Simulation summary

Calculations on orthorhombic LaNbRh2Sb2 [Pmn21, No. 31] with r²SCAN shifted to the HSE06 gap yield a refractive index at 589 nm (along a) of 5.19, a refractive index at 589 nm (along b) of 5.42 and a refractive index at 589 nm (along c) of 5.33.
With HSE, we obtain for cubic CdNaP [F-43m, No. 216] a theoretical band gap of 0.89 eV.
Calculations on shandite-type Ni3Pb2Se2 [R-3m, No. 166] with r²SCAN yield a mean Bader charge (Ni) of 0.07 e, a mean Bader charge (Pb) of 0.54 e and a mean Bader charge (Se) of -0.65 e.
Calculations on trigonal Al2Ni2Zn [P-3m1, No. 164] with LDA yield a density of states within about 0.4 eV of the Fermi level of 0.425 states/eV per atom.
Calculations on Th3SnC [Cmcm] with r²SCAN yield a formation energy of -0.49 eV/atom.
Calculations on Hf2SnPtSe8 [P2/m] (-2.4% uniaxial strain along [100]) with rVV10 yield a volume of 25.2 Å³/atom.
With r²SCAN, we obtain for hexagonal AlC2Cr2Ti(10-10) [P63/mmc, No. 194] (terminated by 0.5 Al (out of TiAl), with Cr (out of CrC), C (out of CrC), TiAl0.5 (out of TiAl) and CrC beneath) a tensile surface stress averaged over directions of 1.8 N/m.
As measured, unstrained AlAs (zincblende, F-43m) has a smallest direct gap of 3.14 eV (300 K, transmission). Calculations on wurtzite AlAs (-3.6% axial strain in the [0001] direction) with SG4 yield a theoretical smallest direct gap of 1.138 eV.
With r²SCAN, we obtain for tetragonal Ga4Ir2Ru [I4/mmm, No. 139] an elastic constant (C11) of 299 GPa, an elastic constant (C12) of 145 GPa, an elastic constant (C13) of 149 GPa, an elastic constant (C33) of 291 GPa, an elastic constant (C44) of 92.5 GPa and an elastic constant (C66) of 95.8 GPa.
Calculations on cubic Na3SbSe4 [I-43m] with r²SCAN and r²SCAN+rVV10 yield a static dielectric constant of 13.0.
Calculations on monoclinic B6CaO10 [P21/c, No. 14] with r²SCAN yield an electron density of states mass of 0.66 m_e, an effective density of conduction states at 300 K of 1.3e+19 per cm³, a distance to the next conduction band of 0.72 eV, a hole mass of 13 m_e, a hole density of states mass of 13 m_e and an effective density of valence states at 300 K of 1.2e+21 per cm³.
Calculations on hexagonal Ga3IrTi2(0001) [P63/mmc, No. 194] with r²SCAN yield an adsorption energy of H by r2SCAN of -0.53 eV, an adsorption energy of OH by r2SCAN of -1.535 eV and an adsorption energy of H less that of OH by r2SCAN of 1.01 eV.
Calculations on triclinic F5N2P [P1, No. 1] with rVV10 yield a lowest optical phonon at the zone centre (negative if imaginary) of 28.55 cm⁻¹.
Calculations on cubic AuIRb2 [Fm-3m, No. 225] with r²SCAN yield a hole mass (harmonic mean over directions) of 0.803 m_e.
Calculations on orthorhombic TaTe3 [Cmcm, No. 63] with r²SCAN+rVV10 yield a layer spacing in the crystal of 6.77 Å and a shortest contact between layers of 3.96 Å.
Calculations on tetragonal Pd4SiSr4 [P42/n, No. 86] with r²SCAN yield a states at the Fermi level per eV per atom of its element (Sr 4d) of 0.42, a states at the Fermi level per eV per atom of its element (Pd 4d) of 0.15 and a states at the Fermi level per eV per atom of its element (Si 3p) of 0.62.
Calculations on monoclinic AgBTe2 [C2/m, No. 12] with PET-MAD-S 1.6 (machine-learned potential) yield a lowest optical phonon at the zone centre (negative if imaginary) of 51.51 cm⁻¹.
Calculations on tetragonal In3Zn [P4/mmm, No. 123] with r²SCAN yield a field gradient Vzz (Zn) of -0.73 ×10²¹ V/m², a field gradient's asymmetry (Zn) of 0.00, a quadrupole coupling size (Zn) of 2.16 MHz and a highest NQR line (Zn) of 0.647 MHz.
Calculations on tetragonal OZn2Zr4(001) [P4/mmm, No. 123] with r²SCAN yield a surface energy of 1.69 J/m2.
With r²SCAN, we obtain for hexagonal CuInSc [P-6m2, No. 187] an interband ε2 (0.5 eV) of 7.6, an interband ε2 (0.75 eV) of 11, an interband ε2 (1 eV) of 32, an interband ε2 (1.25 eV) of 29, an interband ε2 (1.5 eV) of 20 and an interband ε2 (2 eV) of 11.
Calculations on cubic Cr4HfTa [F-43m, No. 216] with r²SCAN yield a field gradient Vzz (Hf) of 0.00 ×10²¹ V/m², a field gradient Vzz (Ta) of 0.00 ×10²¹ V/m², a field gradient Vzz (Cr) of -1.24 ×10²¹ V/m², a field gradient's asymmetry (Cr) of 0.00, a quadrupole coupling size (Cr) of 4.50 MHz and a highest NQR line (Cr) of 2.25 MHz.
With BEEF-vdW, we obtain for trigonal MoPd2Ti3 [P-3m1, No. 164] (at a pressure of 4 GPa) a density of states within about 0.4 eV of the Fermi level of 1.028 states/eV per atom.
Calculations on a rhombohedral As(0001)/orthorhombic Si2N2O(010) junction with r²SCAN+rVV10 yield a shortest distance across of 1.91 Å and an interface dipole of -1.11 eV.
With r²SCAN+rVV10, we obtain for rhombohedral Au4Cl3Cs8H [R-3m, No. 166] an electrons per atom (filled shells, Cl 3p) of 5.8 and a band centre from the valence band top (filled shells, Cl 3p) of -2.72 eV.
Calculations on InAl3P2SbAs [Cm] with r²SCAN yield a theoretical band gap of 1.27 eV.
Calculations on SrPtPb [P63/mmc] with GGA-PBEsol (remark: doubtful: it relaxed to a cell whose proportions differ from the given one's by over 8%) yield a formation energy of -0.58 eV/atom.
Calculations on a S-on-In antisite defect in orthorhombic AgInS2 [Pna21, No. 33] (defect formation energy minimized over growth conditions) with r²SCAN with HSE06 band edges (remark: further charges may be stable) yield a formation energy with Fermi level in mid gap of 2.11 eV.
With r²SCAN, we obtain for Th3SnN3 [C2/m] a field gradient Vzz (Sn) of -22.3 ×10²¹ V/m² and a field gradient's asymmetry (Sn) of 0.48.
With r²SCAN, we obtain for orthorhombic CCe2ClN3 [Cmmm, No. 65] (for T = 300 K) a median free path (heat carriers) of 15 nm, a median speed (heat carriers) of 2.3 km/s and a median lifetime (heat carriers) of 6.6 ps.
Calculations on orthorhombic Cl4I2NbRb2 [Fmmm, No. 69] with r²SCAN+rVV10 yield a quadrupole coupling size (Nb) of 57.6 MHz, a highest NQR line (Nb) of 8.83 MHz, a field gradient Vzz (I) of 26.5 ×10²¹ V/m², a field gradient's asymmetry (I) of 0.32, a quadrupole coupling size (I) of 442 MHz and a highest NQR line (I) of 130 MHz.
Calculations on monoclinic BaCu2Zn2 [C2/c, No. 15] with r²SCAN yield an elastic constant (C44) of 27.1 GPa, an elastic constant (C55) of 18.9 GPa, an elastic constant (C66) of 14.3 GPa, an elastic constant (C15) of 5.7 GPa, an elastic constant (C25) of 12.3 GPa and an elastic constant (C35) of 7.0 GPa.
With r²SCAN, we obtain for tetragonal HfInRh2 [P4/mmm, No. 123] a field gradient Vzz (In) of -4.44 ×10²¹ V/m², a field gradient's asymmetry (In) of 0.00, a quadrupole coupling size (In) of 82.9 MHz and a highest NQR line (In) of 13.8 MHz.